Calculated properties

NiCu2F6 in C2/c by r²SCAN+U => copper electric field gradient (V_zz) -18.9 ×10²¹ V/m², η_Q(Cu) 0.33, absolute value of the nuclear quadrupole coupling constant of copper 100 MHz, highest-frequency Cu NQR line 51.1 MHz, nickel electric field gradient (V_zz) 1.14 ×10²¹ V/m², η_Q(Ni) 0.45
Mn7Sb10O18Br8 in P-1 by r²SCAN+U+rVV10 => in-plane m_e* 1.5 mₑ, electron DOS effective mass 3.6 mₑ, conduction-band effective DOS at 300 K 1.7e+20 cm^-3, E(next same-spin CB) − E(lowest CB) 0.01 eV, effective mass (holes) 37 mₑ, in-plane effective mass of holes 33 mₑ
GaAu4Ag2Ca in R-3m by DFT (r2SCAN) => worst-axis resistivity scaling figure of merit ρ_0 × λ 20.3 ×10⁻¹⁶ Ω m²
RhSrF6 in R-3, lattice parameters set to CaRhF6 values by DFT (PBEsol) => magnetic moment 0.12 μB/atom